Formula	Symmetry	System	Functional	Remark	Result
Na₂Li₃FeO₄	Pnnm, orthorhombic	at 300 kelvin	r²SCAN+U	-	lattice thermal conductivity within one 100 nm grain (a) 2.1 W/(m K); lattice thermal conductivity within one 100 nm grain (b) 1.9 W/(m K); lattice thermal conductivity within one 100 nm grain (c) 2.3 W/(m K)
InSnSb	P3m1	-0.75% uniaxial strain along [0001]	r2SCAN	-	lowest optical phonon at the zone centre (negative if imaginary) 76.13 cm⁻¹
BaAs3	C2/m	-	r²SCAN + SOC	The undoped crystal's own electrons and holes change the coefficient by 10 μV/K or more up to 10²⁰ per cm³ at 300 K, up to 10²⁰ at 600 K and up to 10²⁰ at 900 K, and the second set's often at heavier doping and lower temperature too. Those values, of which some even have their sign reversed, hang on the overlap, and on giving electrons and holes the same relaxation time. r2SCAN can close a real gap	undoped conductivity over relaxation time (third, 300 K) 3.7 ×10¹⁸ per Ω m s; undoped conductivity over relaxation time (third, 600 K) 5.2 ×10¹⁸ per Ω m s; undoped conductivity over relaxation time (third, 900 K) 7.0 ×10¹⁸ per Ω m s
Ge₂SiS₄	P2₁/c, monoclinic	holes in the valence band	r²SCAN + SOC	-	Seebeck coefficient at 300 K (doping 1e+18 per cm³) 639 μV/K; Seebeck coefficient at 300 K (doping 1e+19 per cm³) 441 μV/K; Seebeck coefficient at 300 K (doping 1e+20 per cm³) 243 μV/K; Seebeck coefficient at 300 K (doping 1e+21 per cm³) 70 μV/K